Computed values

Al1 As4 B1 Ga6 N4 (P1)
functional: PET-OMat-S (machine-learned potential)
cell volume V: 257.6 Å³
number of atoms in the cell: 16
volume per atom: 16.10 Å³

V-Ru compound VRu₅ (P1)
functional: r²SCAN
unit cell volume: 81.03 Å³
number of formula units Z: 1